Computed values

## Bi₂InO₄Br in P4/mmm, No. 123
r2SCAN results
principal component of the electric field gradient at the bromine site: 6.28 ×10²¹ V/m²
electric field gradient asymmetry η at the bromine nucleus: 0.00
magnitude of CQ(Br): 46.9 MHz
frequency of the uppermost Br NQR line: 23.4 MHz

## ScHf3 in Imm2
r2SCAN results
principal component of the electric field gradient at the scandium site: 1.65 ×10²¹ V/m²
electric field gradient asymmetry η at the scandium nucleus: 0.98
magnitude of CQ(Sc): 8.80 MHz
frequency of the uppermost Sc NQR line: 1.69 MHz

## Ca₂Pd₆Zn₉ in P6/mmm, No. 191
r2SCAN results
principal component of the electric field gradient at the calcium site: 5.35 ×10²¹ V/m²
electric field gradient asymmetry η at the calcium nucleus: 0.00
magnitude of CQ(Ca): 5.28 MHz
frequency of the uppermost Ca NQR line: 1.13 MHz

## C₂₆H₃₂B₂N₂P₂ in P1̄, No. 2
r²SCAN+rVV10 results
principal component of the electric field gradient at the nitrogen site: -9.44 ×10²¹ V/m²
electric field gradient asymmetry η at the nitrogen nucleus: 0.24
magnitude of CQ(N): 4.67 MHz
frequency of the uppermost N NQR line: 3.78 MHz

## NaV(AsO₄)(CO₃) in P2₁, No. 4
r²SCAN+U results
principal component of the electric field gradient at the sodium site: 1.32 ×10²¹ V/m²
electric field gradient asymmetry η at the sodium nucleus: 0.92
magnitude of CQ(Na): 3.32 MHz
frequency of the uppermost Na NQR line: 1.88 MHz
principal component of the electric field gradient at the vanadium site: 6.94 ×10²¹ V/m²
electric field gradient asymmetry η at the vanadium nucleus: 0.28

## C₄H₇ONICl in P1̄, No. 2
r²SCAN+rVV10 results
principal component of the electric field gradient at the oxygen site: 10.7 ×10²¹ V/m²
electric field gradient asymmetry η at the oxygen nucleus: 0.81
magnitude of CQ(O): 6.65 MHz
frequency of the uppermost O NQR line: 1.81 MHz
principal component of the electric field gradient at the nitrogen site: -7.91 ×10²¹ V/m²
electric field gradient asymmetry η at the nitrogen nucleus: 0.05

## SrSiH₆ in R3̄m, No. 166
r2SCAN results
principal component of the electric field gradient at the strontium site: -0.52 ×10²¹ V/m²
electric field gradient asymmetry η at the strontium nucleus: 0.00
magnitude of CQ(Sr): 3.83 MHz
frequency of the uppermost Sr NQR line: 0.639 MHz
principal component of the electric field gradient at the silicon site: -0.89 ×10²¹ V/m²
electric field gradient asymmetry η at the silicon nucleus: 0.00

## ScCo₄Si₂ in P4₂/mnm, No. 136
r2SCAN results
principal component of the electric field gradient at the scandium site: 1.61 ×10²¹ V/m²
electric field gradient asymmetry η at the scandium nucleus: 0.09
magnitude of CQ(Sc): 8.55 MHz
frequency of the uppermost Sc NQR line: 1.83 MHz
principal component of the electric field gradient at the cobalt site: 1.45 ×10²¹ V/m²
electric field gradient asymmetry η at the cobalt nucleus: 0.32

## TlEuMo2O8 in P4/nnc
r2SCAN results
principal component of the electric field gradient at the thallium site: 7.40 ×10²¹ V/m²
electric field gradient asymmetry η at the thallium nucleus: 0.00
principal component of the electric field gradient at the molybdenum site: -5.63 ×10²¹ V/m²
electric field gradient asymmetry η at the molybdenum nucleus: 0.00
magnitude of CQ(Mo): 2.99 MHz
frequency of the uppermost Mo NQR line: 0.898 MHz

## CaLa₃Au₂ in Pmc2₁, No. 26
r2SCAN results
principal component of the electric field gradient at the calcium site: -0.64 ×10²¹ V/m²
electric field gradient asymmetry η at the calcium nucleus: 0.01
magnitude of CQ(Ca): 0.634 MHz
frequency of the uppermost Ca NQR line: 0.136 MHz

## Zr₃PdAl₃Ge₂ in P6̄2m, No. 189
r2SCAN results
principal component of the electric field gradient at the germanium site: -6.46 ×10²¹ V/m²
electric field gradient asymmetry η at the germanium nucleus: 0.00
magnitude of CQ(Ge): 30.6 MHz
frequency of the uppermost Ge NQR line: 5.10 MHz

## Ba₃CrN₄ in Pbca, No. 61
r2SCAN results
principal component of the electric field gradient at the chromium site: -1.12 ×10²¹ V/m²
electric field gradient asymmetry η at the chromium nucleus: 0.68
magnitude of CQ(Cr): 4.07 MHz
frequency of the uppermost Cr NQR line: 2.19 MHz